{"formula": "Ti8IrSn2", "sg": "Immm", "xc": "r2SCAN", "mean Bader charge (Ti) [e]": 0.86, "mean Bader charge (Ir) [e]": -3.06, "mean Bader charge (Sn) [e]": -1.90}
{"formula": "Mg5Ga2Sn2", "sg": "Cmce, no. 64", "xc": "r2SCAN", "mean Bader charge (Mg) [e]": 1.49, "mean Bader charge (Ga) [e]": -2.27, "mean Bader charge (Sn) [e]": -1.46}
{"formula": "CaY5", "sg": "Amm2, no. 38", "xc": "r2SCAN", "mean Bader charge (Ca) [e]": 1.06, "mean Bader charge (Y) [e]": -0.20}
{"formula": "NaSr3FeO6", "sg": "R-3c, no. 167", "xc": "r2SCAN+U", "mean Bader charge (Na) [e]": 0.85, "mean Bader charge (Sr) [e]": 1.59, "mean Bader charge (Fe) [e]": 1.94, "mean Bader charge (O) [e]": -1.26}
{"formula": "Ca3Zr2SnN6", "sg": "C2/m, no. 12", "xc": "r2SCAN", "mean Bader charge (Ca) [e]": 1.45, "mean Bader charge (Zr) [e]": 2.35, "mean Bader charge (Sn) [e]": 1.97, "mean Bader charge (N) [e]": -1.84}
{"formula": "ScNbNi14", "sg": "P4/mmm, no. 123", "xc": "r2SCAN", "mean Bader charge (Sc) [e]": 1.50, "mean Bader charge (Nb) [e]": 1.24, "mean Bader charge (Ni) [e]": -0.20}
{"formula": "C9H18N4O5", "sg": "P21", "xc": "r2SCAN+rVV10", "mean Bader charge (C) [e]": 0.65, "mean Bader charge (H) [e]": 0.32, "mean Bader charge (O) [e]": -1.28, "mean Bader charge (N) [e]": -1.29}
{"formula": "Ba6Ir2In", "sg": "Immm, no. 71", "xc": "r2SCAN", "mean Bader charge (Ba) [e]": 0.89, "mean Bader charge (Ir) [e]": -1.68, "mean Bader charge (In) [e]": -1.78}